DFT results

PBEsol gives LaFeTi2O6 in #121 a volume of the unit cell of 220.3 Å³ and a number of formula units Z of 2.
r2SCAN+rVV10 predicts that VBSeS3 in #12 has a unit-cell volume of 886.6 Å³ and a number of formula units Z of 8.